DFT-r2SCAN predicts that a neutral Va_C center (next to 2 Hf and 4 Ti) in hafnium titanium carbide HfTi₃C₂ (space group P-3m1) (36-atom cell) has a density of states within about 0.4 eV of the Fermi level of 0.789 states/eV per atom.

r2SCAN+U gives a substitutionally disordered alloy of GdAl₀.₂₅Ti₀.₇₅O₃ (space group Pnma) a mixing energy of 12.8 meV/atom, an interaction parameter of 0.342 eV per shared site, a net spin moment of 1.25 μB/atom, a density of 7.14 g/cm³ and a volume above Vegard's law of 0.4 %.

DFT-HSE06 predicts that Cs2AgNbTe4 (space group Fddd) (temperature: 300) has a lattice thermal conductivity in its best direction at 300 K by the Boltzmann equation in HSE06 of 0.36 W/(m K), a mean lattice thermal conductivity with one isotope of each element at 300 K by the Boltzmann equation in HSE06 of 0.23 W/(m K), a share of the heat-carrying phonons' scattering that is by four-phonon collisions at 300 K by the Boltzmann equation in HSE06 of 25.6 %, a free path beyond which half of the heat is carried at 300 K by the Boltzmann equation in HSE06 of 4.1 nm, a lattice thermal conductivity along a at 300 K by the Boltzmann equation in HSE06 of 0.36 W/(m K) and a lattice thermal conductivity along b at 300 K by the Boltzmann equation in HSE06 of 0.17 W/(m K).

DFT-r2SCAN gives the barium magnesium vanadium oxide BaMg₂V₂O₈ (space group R-3) (at 600 K) a lattice thermal conductivity within one 100 nm grain (a) of 2.2 W/(m K), a lattice thermal conductivity within one 100 nm grain (b) of 2.2 W/(m K) and a lattice thermal conductivity within one 100 nm grain (c) of 1.1 W/(m K).

r2SCAN+rVV10 predicts that the (103) facet of C₉H₇BrCuN₃O₂ (space group P-1) (2 H termination above CuH, from the bulk band edges) has a surface electron affinity of 3.30 eV.

DFT-r2SCAN predicts that the lanthanum palladium germanide La₃Pd₃Ge₈ (space group C2/m) has a unscreened plasma energy of free electrons of 3.16 eV, a least unscreened plasma energy over polarisations of 2.52 eV, a lowest plasmon of 14.49 eV, a plasmonic quality −ε1/ε2 at 633 nm of 0.03, a sunlight absorbed by an opaque piece of 42 % and a daylight through a 10 nm film of 22 %.

DFT-r2SCAN predicts that the (110) surface of ZnRuO4 (space group P2/c) (ending in O over O) has a surface energy of 0.66 J/m².

HSE06 with spin–orbit coupling gives n-type carriers in chalcopyrite InAgTe₂ a highest power factor over relaxation time (300 K) of 1.1 ×10¹⁰ W/(m K² s), a highest power factor over relaxation time (600 K) of 2.9 ×10¹⁰ W/(m K² s) and a highest power factor over relaxation time (900 K) of 7.0 ×10¹⁰ W/(m K² s).

DFT-r2SCAN predicts that the (331) facet of pyrochlore Sn₂Tm₂O₇ (remark: may be polar) has a surface energy of 1.54 J/m².

DFT-r2SCAN gives SnCs₂As₂O₆ (space group P-3m1) an energy above hull of 11 meV/atom, a cohesive energy of 4.17 eV/atom, a density of 5.18 g/cm³ and a formation energy with spin-orbit coupling of -1.676 eV/atom.

DFT-HSE06 gives the calcium palladium oxide Ca₂Pd₃O₈ (space group C2/m) a theoretical band gap of 2.82 eV.

DFT-r2SCAN gives NpB4 (space group P4/mbm) a mean Bader charge (Np) of 1.60 e and a mean Bader charge (B) of -0.40 e.

r2SCAN+rVV10 gives the Mo₂N(100)–Sb(0001) interface a work of separation of 1.52 J/m², a contact angle of 0 degrees and a spacing of 2.37 Å.

r2SCAN+rVV10 predicts that the francium silver gold chloride Fr₂AgAuCl₆ (space group I4/mmm) has an electron effective mass of 0.45 electron masses.

DFT-r2SCAN gives the Sc-Ir-Au compound Sc₆IrAu₅ (space group Cmmm) a unscreened plasma energy of free electrons of 4.87 eV, a least unscreened plasma energy over polarisations of 4.34 eV, a lowest plasmon of 11.99 eV, a plasmonic quality −ε1/ε2 at 633 nm of 0.60, a sunlight absorbed by an opaque piece of 40 % and a daylight through a 10 nm film of 58 %.

r2SCAN+rVV10 predicts that Y₃Si₂Te₂ (space group P-6m2) (remark: the magnetic order is undecided) has a magnetic moment of 0.00 μB per atom.

r2SCAN+rVV10 gives the 119Sn Mössbauer spectrum of Rb4SnGeTe6 (space group P1) an isomer shift against CaSnO3 or SnO2 (Sn) of 1.75 mm/s, a quadrupole splitting (Sn) of -0.97 mm/s, a field gradient Vzz (Sn) of 10.4 ×10²¹ V/m² and a field gradient's asymmetry (Sn) of 0.92.

r2SCAN+U predicts that CoTi2O2(PO4)2 (space group P21/c) has a field gradient Vzz (Co) of 9.00 ×10²¹ V/m², a field gradient's asymmetry (Co) of 0.90, a quadrupole coupling size (Co) of 91.4 MHz, a highest NQR line (Co) of 17.9 MHz, a field gradient Vzz (Ti) of -5.57 ×10²¹ V/m² and a field gradient's asymmetry (Ti) of 0.42.

r2SCAN+rVV10 gives the (100) facet of Ca₂Sb₂S₅ (space group P2₁/c) (S termination above Ca, from the bulk band edges) a surface electron affinity of 3.06 eV.

r2SCAN+rVV10 gives RhSbP (space group P2₁/c) a magnetic moment of 0.00 μB per atom.

DFT-r2SCAN predicts that Sc₃P₂Se (space group P-3m1) has a formation energy of -1.81 eV per atom.

DFT-r2SCAN predicts that Ce3Ni2Sn7 (space group Cmmm) has an absorption of a small sphere in water (400 to 700 nm) of 14 μm²/μm³ and an absorption of a small sphere in water (700 to 1350 nm) of 4.7 μm²/μm³.

SG4 predicts that Al₄GaSb₂As₃ (space group I-4m2) has a bulk modulus of 65 GPa.

r2SCAN+U+rVV10 predicts that the indium vanadium bromide In₂VBr₄ (space group Pbam) has a field gradient Vzz (In) of 2.45 ×10²¹ V/m², a field gradient's asymmetry (In) of 0.48, a quadrupole coupling size (In) of 45.7 MHz, a highest NQR line (In) of 7.47 MHz, a field gradient Vzz (V) of -0.93 ×10²¹ V/m² and a field gradient's asymmetry (V) of 0.82.